Computed values

[strained cells' levels (r²SCAN, without spin-orbit coupling)] sulvanite Cu3NbTe4 (space group P-43m), temperature: 600, bands: hse06, carriers: electrons, doping: 19: CBM deformation potential E_def = 1.9 eV
[strained cells' levels (r²SCAN, without spin-orbit coupling)] monoclinic Na3SbO4 (space group No. 13): CBM deformation potential E_def = 3.1 eV